Simulation summary

Formula  Symmetry  Method  Result
VCrSe4  P2/m  r2SCAN+rVV10  cell volume 123.1 Å³; number of formula units Z 1; volume per atom 20.52 Å³
Gd5Bi3  P63/mcm  r2SCAN+rVV10  cell volume (Z = 2) 475.0 Å³; volume per atom 29.69 Å³
EuNb2O6  Pnma  DFT-r2SCAN  cell volume 464.4 Å³; number of formula units Z 4
La4Sb3N  I-42d  r2SCAN+rVV10  cell volume 998.7 Å³; number of atoms in the cell 32
NaHgCdInTe4  I-4  DFT-r2SCAN  cell volume 587.5 Å³; number of atoms in the cell 16; volume per atom 36.72 Å³
Rb3K2AuBi2  R-3m  r2SCAN+rVV10  cell volume (hexagonal axes) 945.8 Å³; number of atoms in the cell 24; volume per atom 39.41 Å³
HfZrCSb  P63mc  DFT-HSE06  cell volume (Z = 2) 140.2 Å³
PbZnTe2  Amm2  r2SCAN+rVV10  cell volume (8 atoms) 237.8 Å³; volume per atom 29.73 Å³
Zr15Ru  Pm-3m  DFT-r2SCAN  cell volume 359.0 Å³; number of atoms in the cell 16
BSCl  P-3m1  r2SCAN+D4  cell volume (6 atoms) 100.5 Å³
Ce2H4S  R-3m  DFT-r2SCAN  cell volume (hexagonal axes) 293.6 Å³; number of atoms in the cell 21
Sc9B  R-3m  DFT-r2SCAN  cell volume (hexagonal axes, Z = 6) 1353 Å³; volume per atom 22.55 Å³